crystal, space group, system, method, remark, result
La4Zn2Ga, "R-3m, No. 166", -, r2SCAN, -, mean atomic volume 29 Å3/atom
Nb2Ru3Sn2, "R3m, No. 160", -, r2SCAN shifted to the HSE06 gap, -, n(E ⊥ c) at 589 nm 6.28; refractive index nc at 589 nm 5.96
Ga2GeSe, "I-42d, No. 122", Mg-for-Ga substitution, HSE06, further charges may be stable, ε(0/-) − Ev 0.49 eV; Ec − ε(0/-) 0.71 eV
Li14P2O3N6, "P-3, No. 147", temperature: 600 K, r2SCAN, -, 50% thermal conductivity accumulation frequency 114 cm^-1; 90% thermal conductivity accumulation frequency 274 cm^-1
Sc2Zr4Ge3C3, "C2/c, No. 15", -, r2SCAN, -, resistivity–mean free path product along the worst axis 72.2 ×10⁻¹⁶ Ω m²
monoclinic Ce2Si2O7, -, -, r2SCAN+U, -, depth of the other spin channel's band edge below the valence band maximum 2.92 eV; spin splitting between the conduction band edges 0.83 eV
Hf6IrIn2, "P-62m, No. 189", -, r2SCAN, -, Hf 5d projected DOS at the Fermi level (states/eV per Hf atom) 1.05; Ir 5d projected DOS at the Fermi level (states/eV per Ir atom) 0.34; In 5s projected DOS at the Fermi level (states/eV per In atom) 0.019; In 5p projected DOS at the Fermi level (states/eV per In atom) 0.20
GaSb3O6, "Cc, No. 9", -, DD-r2SCANH with spin-orbit coupling, -, calculated band-gap energy 5.1 eV
Sr3Ca3TiS8, "R-3m, No. 166", -, r2SCAN+rVV10, -, phonon cutoff frequency 346 cm^-1; highest zone-centre LO frequency 346 cm^-1; phonon band centre 192 cm^-1; Debye temperature from the mean phonon frequency 369 K; max. phononic bandgap width 0 cm^-1; E_ZPE 35.8 meV atom⁻¹
SbP2, "C2/m, No. 12", -, r2SCAN+rVV10, -, C11 39.2 GPa; C12 -2.0 GPa; C13 11.3 GPa; C22 183 GPa; C23 11.3 GPa; C33 58.5 GPa
Bi2O2S, Pnnm, -, r2SCAN, -, heat of formation -1.0 eV atom⁻¹
BaYBS4, "C2/m, No. 12", -, r2SCAN, -, static dielectric constant κ 24